{"formula": "Na3Sr(BO3)2", "sg": "P-3m1", "xc": "r2SCAN", "Curie temperature [K]": 44}
{"formula": "Ni8CuAu3", "sg": "P-6m2", "xc": "GAM", "density of states N(E) averaged over approximately EF ± 0.4 eV [states/eV per atom]": 1.515, "spin polarization around the Fermi energy [%]": -72.50, "highest spin moment of any atom [Bohr magnetons]": 0.621}